- CsK3Au2Bi2 (Pm): DFT (r2SCAN) unit cell volume (8 atoms) 303.5 Å³, volume per atom 37.94 Å³
- PdGa<sub>2</sub>S<sub>4</sub> (No. 74): r2SCAN+rVV10 unit cell volume (28 atoms) 524.7 Å³
- BaZnOSe (No. 63): AM05 unit cell volume (16 atoms) 330.7 Å³
- Ti<sub>3</sub>Ta<sub>3</sub>Mn<sub>6</sub>Ge<sub>5</sub>Si (No. 38): DFT (r2SCAN) unit cell volume (Z = 2) 540.7 Å³
- CsSe<sub>4</sub> (No. 57): r2SCAN+rVV10 cell volume V 2628 Å³, number of atoms in the cell 80
- CsAuSe<sub>2</sub> (No. 127): DFT-PBEsol volume of the unit cell (Z = 2) 252.7 Å³, volume per atom 31.59 Å³
- GeSi<sub>3</sub> (No. 6): SevenNet-l3i5 (machine-learned potential) unit cell volume (12 atoms) 254.2 Å³
- Li<sub>2</sub>S<sub>2</sub>O<sub>7</sub> (No. 62): DFT (r2SCAN) volume of the conventional unit cell (Z = 4) 525.8 Å³
- K<sub>3</sub>SbSe<sub>4</sub> (potassium tetraselenoantimonate) (No. 217): r2SCAN+rVV10 volume of the conventional unit cell 498.6 Å³, number of atoms in the cell 16
- AlGa3P2As2 (Cm): MACE-MPA-0 (machine-learned potential) unit-cell volume 354.4 Å³, number of formula units Z 2
- Cu3ZnV8O16 (C2): PBE+U volume of the conventional unit cell 623.3 Å³, number of atoms in the cell 56
- hexagonal TmFe₆Sn₆ (P6/mmm): DFT-PBE conventional cell volume (13 atoms) 226.3 Å³, volume per atom 17.41 Å³